Calculated properties

| Formula | Symmetry | Case | Functional | Remark | Result |
|---|---|---|---|---|---|
| InGaP2(110)–Y3Ge5 interface | - | - | r2SCAN with HSE06 band edges | this method failed a lab check: a barrier's change between two contacts on one III–V crystal; this method failed a lab check: a barrier's change between two nitrides or other such compounds on Si or Ge | n-type Schottky barrier 0.53 eV; p-type Schottky barrier 1.20 eV |
| monoclinic magnesium dimolybdate | P21/c | Li interstitial defect | r2SCAN, against HSE06's band edges | - | defect donor level below the conduction band edge 1.43 eV; depth of the defect's deepest level from the nearer band edge 1.43 eV |
| B2 TiAu | Pm-3m | at 2.5 GPa | HSEsol | - | computed electronic band gap 0.0 eV |
| orthorhombic magnesium orthogermanate | Imma | Al-on-Mg substitution, site 4c at 0.25 0.25 0.25, in the growth that favours it most | r2SCAN with HSE06 band edges | further charges may be stable | formation energy at the VBM for charge state +1 -3.47 eV; formation energy at the VBM for charge state -1 6.53 eV |